compound, space group, method, remark, result
CaRh2Ge2, I4/mmm, HSE06+SOC, -, "undoped Seebeck coefficient (a, 300 K) 0 μV/K; undoped Seebeck coefficient (a, 600 K) -1 μV/K; undoped Seebeck coefficient (a, 900 K) -1 μV/K; undoped Seebeck coefficient (c, 300 K) 1 μV/K; undoped Seebeck coefficient (c, 600 K) 2 μV/K; undoped Seebeck coefficient (c, 900 K) 3 μV/K"
monoclinic BaAg2SnSe2S2, No. 5, r2SCAN+SOC, "The undoped crystal's own electrons and holes change the coefficient by 10 μV/K or more up to 10¹⁸ per cm³ at 900 K, and the second set's often at heavier doping and lower temperature too. Those values hang on the gap, and on giving electrons and holes the same relaxation time. r2SCAN usually makes a gap too narrow. HSE06 gives these bands a gap of 1.14 eV", "undoped Seebeck coefficient (best conducting, 300 K) -281 μV/K; undoped Seebeck coefficient (best conducting, 600 K) -148 μV/K; undoped Seebeck coefficient (best conducting, 900 K) -79 μV/K; undoped Seebeck coefficient (second, 300 K) -71 μV/K; undoped Seebeck coefficient (second, 600 K) -7 μV/K; undoped Seebeck coefficient (second, 900 K) 37 μV/K"
orthorhombic HgZnS2, No. 31, r2SCAN+SOC, "The undoped crystal's own electrons and holes change the coefficient by 10 μV/K or more up to 10¹⁸ per cm³ at 900 K, and the second set's often at heavier doping and lower temperature too. Those values hang on the gap, and on giving electrons and holes the same relaxation time. r2SCAN usually makes a gap too narrow. HSE06 gives these bands a gap of 1.48 eV", "undoped Seebeck coefficient (a, 600 K) -245 μV/K; undoped Seebeck coefficient (a, 900 K) -171 μV/K; undoped Seebeck coefficient (b, 600 K) -734 μV/K; undoped Seebeck coefficient (b, 900 K) -479 μV/K; undoped Seebeck coefficient (c, 600 K) -555 μV/K; undoped Seebeck coefficient (c, 900 K) -356 μV/K"
Ru2NbAl, Fm-3m, r2SCAN+SOC, "The undoped crystal's own electrons and holes change the coefficient by 10 μV/K or more up to 10²⁰ per cm³ at 300 K, up to 10²⁰ at 600 K and up to 10²⁰ at 900 K, and the second set's often at heavier doping and lower temperature too. Those values hang on the overlap, and on giving electrons and holes the same relaxation time. HSE06 gives these bands a gap of 0.19 eV", undoped Seebeck coefficient (300 K) 0 μV/K; undoped Seebeck coefficient (600 K) 7 μV/K; undoped Seebeck coefficient (900 K) 16 μV/K